Calculations on EuOs4P12 in Im-3 with PBE+U (remark: another spin order may be lower) yield a net magnetic moment of 6.82 μB/formula unit.